{"compound": "Zr3Ru3Ge2B", "space_group": "P-62m", "method": "r2SCAN", "Ge 4p PDOS per atom integrated over occupied states": 3.0, "EF-referenced center of mass of the occupied Ge 4p partial DOS [eV]": -3.54, "B 2p PDOS per atom integrated over occupied states": 2.5, "EF-referenced center of mass of the occupied B 2p partial DOS [eV]": -4.04}
{"compound": "Ni2Rh3Pt8", "space_group": "P-1", "method": "r2SCAN", "principal EFG component Vzz at the Ni site [×10²¹ V/m²]": 2.71, "nickel electric field gradient (EFG) asymmetry parameter": 0.70, "magnitude of e²qQ/h at the Ni site [MHz]": 10.6, "maximum nickel nuclear quadrupole resonance (NQR) frequency [MHz]": 5.73}
{"compound": "BiSc3S6", "space_group": "P21/m", "method": "HSE06+SOC", "largest principal value of the undoped σ/τ tensor at 900 K [×10¹⁸ per Ω m s]": 4.5e-05, "second-largest eigenvalue of the σ/τ tensor at zero doping and 900 K [×10¹⁸ per Ω m s]": 2.3e-05, "lowest principal conductivity over scattering time at 900 K without doping [×10¹⁸ per Ω m s]": 1.1e-05}
{"compound": "MgFeGe2O6", "space_group": "C2/c", "method": "r²SCAN+U shifted to the HSE06 gap", "computed energy difference ΔE (absorption onset minus band gap) [eV]": 1.76, "lowest photon energy with direct absorption coefficient α_dir ≥ 10 μm⁻¹ [eV]": 4.90, "α at 589 nm (direct transitions only) [per μm]": 0.019, "ideal solar cell efficiency for a 0.5 μm thick absorber with direct absorption only [%]": 3.2}
{"compound": "HfTe4", "space_group": "P21/m", "method": "HSE06", "net spin moment [μ_B/atom]": 0.0}
{"compound": "HgTeO4", "space_group": "C2/c", "method": "r2SCAN", "net spin moment [μ_B/atom]": 0.0}
{"compound": "SrTe2", "space_group": "I4/mcm", "system": "neutral Te vacancy, 48-atom cell, Te-rich", "method": "rev-vdW-DF2", "formation enthalpy [eV]": 1.1}
{"compound": "Ba3MgAg2", "space_group": "P4/mmm", "method": "r2SCAN", "modulus of rigidity (G) [GPa]": 11.7, "Young's modulus [GPa]": 29.8, "Poisson's ratio σ": 0.27, "ρ [g/cm3]": 4.95, "bulk modulus B [GPa]": 22.0, "universal elastic anisotropy (AU)": 0.14}
{"compound": "Cd3ZnTe4", "space_group": "I-42m", "system": "Cd vacancy, site 2a at 0 0 0, in the growth that favours it most", "method": "r²SCAN+rVV10 with HSE06 band edges", "formation energy E_f of the defect with charge +3 for a Fermi level at the top of the valence band [eV]": 1.98, "formation energy E_f of the defect with charge +2 for a Fermi level at the top of the valence band [eV]": 1.67, "formation energy E_f of the defect with charge +1 for a Fermi level at the top of the valence band [eV]": 2.09, "formation energy E_f of the defect with charge 0 for a Fermi level at the top of the valence band [eV]": 1.98, "formation energy E_f of the defect with charge -1 for a Fermi level at the top of the valence band [eV]": 2.25, "formation energy E_f of the defect with charge -2 for a Fermi level at the top of the valence band [eV]": 2.67}
{"compound": "AgAu", "space_group": "I41/amd", "method": "r2SCAN", "B0 [GPa]": 127}
{"compound": "NaLi2CrCl6", "space_group": "C2/c", "method": "r²SCAN+U", "electron effective mass m* [m₀]": 12.00}
{"compound": "Ru3Pt", "space_group": "Imm2", "method": "r2SCAN", "B0 [GPa]": 322}
{"compound": "C18H12MnN2O4", "space_group": "P-1", "method": "r²SCAN+SOC", "manganese orbital moment m_orb for the [1 −0.44 0.77] spin direction [μB]": -0.001, "manganese orbital moment m_orb for the [1 0.80 −0.13] spin direction [μB]": -0.002}
{"compound": "Ba2Ag2AsP", "space_group": "P-6m2", "system": "at 300 K", "method": "r²SCAN+rVV10", "median phonon mean free path for heat conduction [nm]": 27, "median group velocity of heat-carrying phonons [km s⁻¹]": 2.0, "median lifetime of the phonons responsible for heat conduction [ps]": 12}
{"compound": "GaAs", "space_group": "P42/mnm", "system": "at 600 K", "method": "r²SCAN+rVV10", "a-axis lattice thermal conductivity [W/m-K]": 8.3, "lattice contribution to the b-axis thermal conductivity [W/m-K]": 8.3, "κ_lat (c axis) [W/m-K]": 13}
{"compound": "AlSi4C4N", "space_group": "R3m", "method": "r²SCAN+rVV10", "ρ [g/cm3]": 3.24, "energy above the convex hull of competing phases [meV per atom]": 25, "atomisation energy per atom [eV/atom]": 6.43}
{"compound": "Ca2Ag2Ge", "space_group": "C2/m", "method": "r2SCAN", "ε1 at 633 nm": -1.6, "ε″(633 nm)": 13}
{"compound": "NiCoFeO4", "space_group": "Imma", "method": "r²SCAN+U shifted to the HSE06 gap", "refractive index in the long-wavelength limit": 2.36, "high-frequency dielectric constant": 5.57, "RI at 589 nm": 2.52, "birefringence Δn at long wavelengths": 0.131, "birefringence at a wavelength of 589 nm": 0.180, "lowest photon energy with direct absorption coefficient α_dir ≥ 1 μm⁻¹ [eV]": 2.65}
{"compound": "(110) HfV4O12 surface", "space_group": "Pbcn", "method": "r2SCAN", "remark": "perhaps lowered by a distortion", "specific surface energy [J m-2]": 0.4}
{"compound": "Ni2AlSiGe2", "space_group": "P1", "method": "r2SCAN", "a-axis length [Å]": 5.599, "unit cell dimension b [Å]": 5.600, "length of lattice vector c [Å]": 5.984, "ρ [g/cm3]": 6.360, "mean nearest-neighbour distance [Å]": 2.411, "average distance d_avg from Al to the 10 nearest atoms [Å]": 2.636}
{"compound": "Tl3SrNi2F9", "space_group": "P-3m1", "method": "r²SCAN+U", "VB1–VB2 splitting in the spin channel of the VBM [eV]": 0.16}
{"compound": "In3ClF2", "space_group": "P4/nmm", "method": "derived from HSE06 and from an estimate of the branch point (r²SCAN+rVV10)", "shifted charge neutrality level (CNL) above the VBM [eV]": -0.3}
{"compound": "BiO2", "space_group": "C2/c", "method": "G0W0 with spin-orbit coupling", "computed band-gap energy [eV]": 2.5, "expt.": "optical gap = 2.0 eV (monoclinic, powder, UV-Vis diffuse reflectance)"}
{"compound": "Ce2PtGa", "space_group": "Amm2", "method": "r2SCAN", "absolute local spin moment on Ce including SOC [μB]": 0.90}